Task: estimate the DFT (PBEsol) result for alpha-Ti (space group P63/mmc) (remark: without LO-TO splitting).
Answer: highest-frequency Γ mode without LO–TO splitting 194 cm-1